First-principles data

Within HSE06 + SOC, free carriers (electrons) in bodieite (Bi2(SO4)(TeO3)2) is found to have a maximum power factor divided by relaxation time at room temperature of 7.4 ×10¹⁰ W/(m K² s), a maximum power factor divided by relaxation time at 600 K of 10 ×10¹⁰ W/(m K² s) and a maximum power factor divided by relaxation time at 900 K of 10 ×10¹⁰ W/(m K² s).

a rhombohedral In8GaSn6(10-11) slab (space group R-3) (13.6 Å thick) was studied in PBEsol, where its γ_surf equals 0.42 J/m2.

Within r2SCAN, monoclinic YPt3Ga6 (space group P21/m) is found to have a Ga 4p orbital occupancy per atom of 2.1 and a Ga 4p-band center vs. E_F (occupied states) of -3.96 eV.

orthorhombic CdHg2Te3 (space group Cmc21) was studied in r2SCAN (remark: doubtful: the gap is so narrow that the bands may be crossed or inverted), where its calculated minimum direct band gap equals 0.096 eV.

Within r2SCAN, Mg3Ni2Rh (space group P-3m1) is found to have a plasma energy ħω_p of 4.77 eV, a root-mean-square Fermi velocity of 8.02 ×10⁵ m/s, an interconnect figure of merit ρλ of 17.7 ×10⁻¹⁶ Ω m², a lowest plasma frequency ω_p of 4.64 eV, a highest plasma frequency ω_p in any direction of 4.83 eV and a ρ × λ (best axis) of 17.2 ×10⁻¹⁶ Ω m².

Within r2SCAN, tetragonal CaLa2Y2 (space group P4/mbm) is found to have an Y-site field-gradient asymmetry parameter of 0.43.

hexagonal TbNiIn (space group P-62m) was studied in r2SCAN, where its % change in a per 1% change in cell volume equals 0.30 and its percentage change in lattice constant c for a volume change of 1% equals 0.40.

Ce2P3N7 (space group C2/c) was studied in r2SCAN, where its calculated E_g^dir equals 0.79 eV.

monoclinic Na2CeSnCl8 (space group P2/m) was studied in r2SCAN+rVV10, where its Ce 5d orbital occupancy per atom equals 1.6, its Ce 4f orbital occupancy per atom equals 1.1, its Sn 5s orbital occupancy per atom equals 1.6, its Sn 5s-band center vs. E_F (occupied states) equals -5.76 eV and its Sn 5p orbital occupancy per atom equals 1.4.

orthorhombic BaZr2S4 (space group Cmcm) was studied in HSE06, where its calculated energy gap equals 0.00 eV.

Within PET-OMat-S (machine-learned potential), rhombohedral CsBiS2 (space group R3m) (in the RbBiS2 lattice) is found to have a G_VRH of 21.72 GPa, a Hill Young's modulus E_H of 56.45 GPa, an elastic stiffness constant C11 of 69.21 GPa, an elastic stiffness constant C12 of 32.06 GPa, an elastic stiffness constant C13 of 34.25 GPa and an elastic stiffness constant C33 of 84.56 GPa.

Within PBEsol, triclinic BeCdGeSO3 (space group P1) is found to have an incompressibility of 85 GPa.

RaZnPH (space group P3m1) was studied in HSE06, where its calculated energy gap equals 2.12 eV.

orthorhombic Hf2Ni3Pt3 (space group Pmmm) was studied in r2SCAN, where its calculated energy gap equals 0.00 eV.

cubic Pd3TlH (space group Pm-3m) was studied in r2SCAN, where its plasma energy ħω_p equals 2.75 eV, its root-mean-square Fermi velocity equals 7.16 ×10⁵ m/s and its interconnect figure of merit ρλ equals 48.5 ×10⁻¹⁶ Ω m².

Sulfur on the cadmium site (SCd) in tetragonal Cd4BeS5 (space group I-4) (growth conditions most conducive to defect formation) was studied in r2SCAN with HSE06 band edges (remark: further charges may be stable), where its defect formation energy E^f for a mid-gap Fermi level equals 1.80 eV.

Ca2GeSe4 (space group Pnma) was studied in r2SCAN+rVV10 shifted to the HSE06 gap, where its direct absorption edge (α = 1 μm⁻¹) equals 3.08 eV, its calculated absorption onset relative to the band gap equals 0.31 eV, its direct absorption edge (α = 10 μm⁻¹) equals 3.30 eV, its 589 nm absorption coefficient due to k-conserving transitions equals 0.00 per μm and its ideal PCE at 0.5 μm absorber thickness (direct transitions only) equals 3.6 %.

amorphous Al55B45 oxide was studied in r2SCAN+rVV10 (remark: a learned potential made the glass; this method failed its lab check; its conductivities tend to be low), where its Allen–Feldman κ at 600 K equals 1.25 W/(m K).

The Ti 2p photoelectron line of ilmenite nickel titanate (space group R-3) (reference: titanium, in space group 194) was studied in r2SCAN, where its binding energy below the valence band edge equals 455.43 eV, its XPS chemical shift equals 1.63 eV, its initial-state contribution to the core-level shift equals 0.15 eV and its final-state contribution to the CLS equals 1.48 eV.

Within r2SCAN, tetragonal Nb3Re2Sb2 (space group I4/mmm) is found to have a ΔE_f of -0.18 eV atom⁻¹.

Within r2SCAN+U, KLi6UO6 (space group R-3m) is found to have a ΔE to next VB (same spin) of 1.27 eV and an absolute VBM↑–VBM↓ separation of 1.21 eV.

Sr7YbIr2O12 (space group R32) was studied in r2SCAN, where its O 2p orbital occupancy per atom equals 5.1 and its O 2p-band center vs. E_F (occupied states) equals -3.46 eV.

An indium vacancy defect (VIn) in tetragonal Ba3InSe4Br (space group I4/mcm) (growth conditions most conducive to defect formation) was studied in r2SCAN+rVV10 with HSE06 band edges, where its defect formation energy at the valence band maximum (q = +3) equals -0.17 eV, its defect formation energy at the valence band maximum (q = +2) equals 0.50 eV, its defect formation energy at the valence band maximum (q = +1) equals 0.88 eV, its defect formation energy at the valence band maximum (q = 0) equals 2.26 eV, its defect formation energy at the valence band maximum (q = -1) equals 3.27 eV and its defect formation energy at the valence band maximum (q = -2) equals 4.96 eV.

Within r2SCAN+rVV10, monoclinic C4H9ClN2 (space group C2/c) is found to have an energy offset between the first and second valence bands of 0.00 eV.

monoclinic SrMgAg2Au3 (space group C2) (in the CaMgAg2Au3 lattice) was studied in PBEsol, where its incompressibility equals 107 GPa.

Within r2SCAN+rVV10, monoclinic PdSiS3 (space group C2/m) is found to have an average phonon frequency of the Pd atoms of 153 cm-1, an average phonon frequency of the Si atoms of 380 cm-1 and an average phonon frequency of the S atoms of 282 cm-1.

monoclinic Ta2Cr4Al3C3 (space group C2/c) was studied in r2SCAN, where its C 2p orbital occupancy per atom equals 3.2 and its C 2p-band center vs. E_F (occupied states) equals -5.04 eV.

orthorhombic La3RhZn (space group Fmmm) was studied in r2SCAN, where its La 5d orbital occupancy per atom equals 2.4, its La 5d-band center vs. E_F (occupied states) equals -1.69 eV, its La 4f orbital occupancy per atom equals 0.2, its La 4f-band center vs. E_F (occupied states) equals -1.51 eV, its Rh 4d orbital occupancy per atom equals 8.3 and its Rh 4d-band center vs. E_F (occupied states) equals -2.62 eV.

rhombohedral ZnPdF6 (space group R-3) was studied in r2SCAN + SOC, where its r2SCAN gap with SOC equals 2.15 eV.

Within r2SCAN, ZnTiO3 (space group P-1) is found to have a static dielectric constant of 15.5. Measurements on ZnTiO3 (R-3) find a static permittivity of 21 (ceramic, at microwave frequency).

the junction between In0.875Ga0.125As0.625P0.375 and InP, strained to InP (001) was studied in HSE06 + SOC, where its CBM of InP relative to In0.875Ga0.125As0.625P0.375 equals 0.296 eV, its VBM of In0.875Ga0.125As0.625P0.375 relative to InP equals 0.359 eV, its calculated band gap of In0.875Ga0.125As0.625P0.375 equals 0.729 eV and its calculated band gap of InP equals 1.384 eV.

Within HSE06, tetragonal FeRu4Zn2Ge (space group P4/mmm) is found to have a calculated energy gap of 0.00 eV.